Simulation summary

SevenNet-0 (machine-learned potential) gives cubic RbCdF3 (space group Pm-3m) a unit cell volume (Z = 1) of 91.61 Å³.
PBEsol gives TaMo5 (space group Cmmm) a unit cell volume (Z = 2) of 187.9 Å³.
LDA gives MgSnGe2O4 (space group Amm2) a unit cell volume (16 atoms) of 238.4 Å³.
PBEsol gives SrCu2SiS3Se (space group P1, no. 1) a unit cell volume of 163.7 Å³ and a number of formula units Z of 1.